First-principles data

With RPBE, we obtain for Ruddlesden-Popper Ba2SnO4 (I4/mmm) a unit cell volume (14 atoms) of 247.3 Å³.
With PBE, we obtain for Sn3GeO8 (Cmmm) a unit cell volume (24 atoms) of 285.2 Å³.
With HSE06+D3, we obtain for HgSnSe (Cmme) a unit cell volume of 302.6 Å³ and a number of formula units Z of 4.
With HISS, we obtain for BaAg3Pb (I4mm) a unit cell volume (Z = 2) of 276.0 Å³.
With rMS-RPBEl, we obtain for RbKSeS (P3m1) a unit cell volume (4 atoms) of 156.6 Å³.
Calculations on BN (Fm-3m) with rev-vdW-DF2 yield a unit cell volume (8 atoms) of 42.91 Å³ and a volume per atom of 5.364 Å³.
Calculations on AlB2-type tantalum diboride (P6/mmm) with r2SCAN yield a unit cell volume of 27.34 Å³ and a number of formula units Z of 1.
With rVV10, we obtain for AlB2N3 (P-6m2) a unit cell volume of 130.2 Å³ and a number of formula units Z of 2.
Calculations on LuPtGa (Pnma) with r2SCAN yield a unit cell volume of 222.4 Å³ and a number of formula units Z of 4.
With PBEsol, we obtain for germanium (Ge) (P63/mmc) a unit cell volume (4 atoms) of 73.84 Å³ and a volume per atom of 18.46 Å³.
Calculations on Ba2SrAs2O8 (R-3m) with r2SCAN yield a unit cell volume (hexagonal axes) of 596.5 Å³, a number of atoms in the cell of 39 and a volume per atom of 15.30 Å³.
With r2SCAN, we obtain for Pd5IrGeSi2 (Amm2) a unit cell volume of 264.2 Å³, a number of formula units Z of 2 and a volume per atom of 14.68 Å³.